Simulation summary

According to DD-RSH-CAM, Ni replacing Te in monoclinic CaTe₂O₅ (space group P2₁/c, No. 14) (site 4e at 0.35 0.14 0.49) has a (2−/1+) thermodynamic transition level above the valence band edge of 2.36 eV, a (2−/1+) thermodynamic transition level below the conduction band edge of 3.83 eV, a (4−/2−) thermodynamic transition level above the valence band edge of 5.19 eV and a (4−/2−) thermodynamic transition level below the conduction band edge of 1.00 eV.

At the r2SCAN with HSE06 band edges level, a Li self-interstitial in orthorhombic LiSi₂N₃ (space group Cmc2₁, No. 36) (in the growth that favours it most) (remark: further charges may be stable) shows a ΔEf(q = +1) with the Fermi energy at the VBM of -1.71 eV.

At the r2SCAN level, monoclinic Bi₅Nb₂O₁₂ (space group C2/m, No. 12) shows an abs(m_spin) on Nb (SOC) of 0.19 μB.

At the r2SCAN level, orthorhombic MgCuGa₂ (space group Cmcm, No. 63) shows a lightness (L*) of 85, a CIELAB a* (+ red, − green) of -1, a CIE b* of -4 and a C* (CIELAB color) of 4.

At the r2SCAN level, tetragonal Ca₂Pt₄Sn₃Sb (space group P4̄m2, No. 115) shows a R(450 nm) of 43 %, a R(550 nm) of 61 %, a R(633 nm) of 61 % and a R(650 nm) of 62 %.

At the r2SCAN level, half-Heusler HfCoBi (space group F-43m) (at 600 K) shows a median free path of the heat carriers of 25 nm, a median vg (heat carriers) of 2.3 km s⁻¹ and a median lifetime of heat-carrying phonons of 9.4 ps.

According to HSE06, Ta2RuCoSi2 (space group R-3m) has a near-Fermi-level density of states (DOS, window half-width ≈ 0.2 eV) of 0.716 states/eV per atom.

According to r2SCAN, La2YInO6 (space group P21/c) has a max. polar LO freq. of 611 cm⁻¹.

At the r2SCAN level, rhombohedral Cu₂NiO₂ (space group R3̄m, No. 166) (remark: doubtful; without LO-TO splitting) shows a highest optical phonon frequency at Γ of 420 cm⁻¹.

At the r2SCAN+rVV10 level, CsLaZn2Cl8 (space group R-3) shows a theoretical electronic band gap of 4.00 eV.

According to r2SCAN's bands fitted to HSE06's (with spin-orbit coupling), orthorhombic Ba₃AlP₃ (space group Cmce, No. 64) has a HSE06+SOC band gap of the bands used of 1.34 eV.

According to r2SCAN+rVV10 with HSE06 band edges, a Se vacancy in zinc-blende MgSe (space group F4̄3m, No. 216) has a (1+/2+) thermodynamic transition level above the valence band edge of 1.92 eV, a (1+/2+) thermodynamic transition level below the conduction band edge of 1.75 eV, a (0/1+) thermodynamic transition level above the valence band edge of 1.98 eV and a (0/1+) thermodynamic transition level below the conduction band edge of 1.69 eV.

At the r2SCAN level, Cs2RbYF6 (space group Fm-3m) shows a first-neighbor distance r(Y–F) of 2.16 Å, a first-neighbor distance r(Rb–F) of 2.66 Å and a first-neighbor distance r(Cs–F) of 3.42 Å.

At the r2SCAN level, orthorhombic CaPd₅B₂ (space group Immm, No. 71) shows a mean Bader effective charge QB of Ca of 1.44 e, a mean Bader effective charge QB of Pd of -0.34 e and a mean Bader effective charge QB of B of 0.14 e.

At the r2SCAN+U level, Sr2CoF6 (space group P21/c) shows an energy above the convex hull of 54 meV/atom and a theoretical density of 4.37 g cm⁻³.

According to r2SCAN, orthorhombic Sr₄CuGa₃ (space group Pmm2, No. 25) has a C44 of 20.8 GPa, a C55 of 10.5 GPa and a C66 of 18.0 GPa.

According to r2SCAN, L12 Pt₃Pb has an orbital-resolved DOS at EF for Pt 5d (eV⁻¹ per Pt atom) of 0.36, an orbital-resolved DOS at EF for Pb 6s (eV⁻¹ per Pb atom) of 0.003 and an orbital-resolved DOS at EF for Pb 6p (eV⁻¹ per Pb atom) of 0.056.

According to r2SCAN+D3(BJ), a sheet of HfSn2S6 (space group P-31m) (1 layer) has a ΔHf of -0.89 eV atom⁻¹.

According to r2SCAN, orthorhombic MgPdZn (space group Imma, No. 74) has a lightness (L*) of 86, a CIELAB a* (+ red, − green) of -2, a CIE b* of 9 and a C* (CIELAB color) of 10.

According to r2SCAN, hexagonal LaMgAg (space group P6̄2m, No. 189) has a Tc (μ* = 0.10) of 2.9 K and a Tc (μ* = 0.16) of 1.5 K.

At the r2SCAN level, the (111) surface of LiMg3Rh2 (space group Fd-3m) shows a surface energy γ of 1.02 J/m2.

At the r2SCAN+rVV10 level, LaSbTe (space group P4/nmm) shows an average volume per atom of 31.1 Å3/atom.

According to r2SCAN with HSE06 band edges, N replacing O in monoclinic CaGa₂O₄ (site 4e at 0.14 0.74 0.07) has a PL band width W(300 K) for hole capture by the -1 state of 0.65 eV.

According to r2SCAN, monoclinic Pd₈Sb₂As (space group C2/m, No. 12) has a C11 of 191 GPa, a C12 of 112 GPa, a C13 of 111 GPa, a C22 of 219 GPa, a C23 of 149 GPa and a C33 of 183 GPa.

At the r2SCAN level, NaBi2Sb3O11 (space group Pn-3) shows a Fröhlich αe of 4.34, a large electron polaron binding energy of 220.2 meV, a Fröhlich coupling constant for holes of 7.88, a mean LO-phonon energy ELO of 48 meV and an ε∞ (polaron model input) of 4.44.

At the PBEsol level, orthorhombic YAu₃ (space group Pmmn, No. 59) shows a θD from elastic constants of 191.7 K.

At the r2SCAN level, Ac2NpPuN6 (space group P21/c) shows an effective DOS Nv (T = 300 K) of 1.9e+20 cm⁻³, a separation of the two highest valence bands in the VBM spin channel of 0.00 eV and an absolute VBM↑–VBM↓ separation of 0.25 eV.

According to PBEsol, monoclinic La₆PSb₅ (space group C2/m, No. 12) has a θD from elastic constants of 236.4 K.

According to r2SCAN, rhombohedral La₄ZnIn₂ (space group R3̄m, No. 166) has a logarithmic derivative of the magnetic moment with respect to volume of 2.03 and a bulk modulus (K) of 39.8 GPa.

At the r2SCAN level, the orthorhombic Y₆CdTl₅(1 0 0) surface (space group Cmmm, No. 65) shows a vacuum work function of 3.65 eV.

According to r2SCAN, rhombohedral Cs₂RaP₂O₆ (space group R3̄m, No. 166) has a Cs-site Vzz of 9.33 ×10²¹ V/m², a ηQ(Cs) of 0.00, an abs(CQ) for Cs of 0.774 MHz, a highest Cs NQR frequency of 0.166 MHz, a Ra-site Vzz of 2.72 ×10²¹ V/m² and a ηQ(Ra) of 0.00.

According to r2SCAN with spin–orbit coupling, monoclinic Sr₃Ga₂P₄ (space group C2/c, No. 15) has a ratio of electrical conductivity to relaxation time at 900 K without doping of 0.0010 ×10¹⁸ per Ω m s.